Computed values

Task: estimate the DFT-r2SCAN result for migration of the tin interstitial in wurtzite gallium nitride (charge state +4) (remark: In r2SCAN a form with the displaced host atom further from the guest, or the host further rearranged, lies up to 0.5 eV below the lowest compact form; this method missed its lab check).
Answer: E$_{mig}$ (within the (0 0 1) plane) 2.00 eV

Task: estimate the DFT-HSE06 result for migration of the chromium interstitial in zinc-blende cadmium telluride (charge state +1, unpaired electrons: 5) (remark: The lowest form's or the saddle's largest moves, in the smaller cell and then in HSE06, add up to over 0.8 Å, so HSE06's value is less sure).
Answer: migration energy (E$_m$) for three-dimensional transport 0.24 eV

Q: What does DFT-HSE06 give for Ni migration by the interstitial mechanism in GaAs (F-43m) (zinc-blende, charge 0)?
A: The migration energy (E$_m$) for three-dimensional transport is 0.43 eV.

Q: What does DFT-r2SCAN give for F migration by the interstitial mechanism in Ru (P63/mmc) (hcp)?
A: The [0 0 1] migration barrier is 0.52 eV and the upper bound on the 3D migration barrier is 0.91 eV.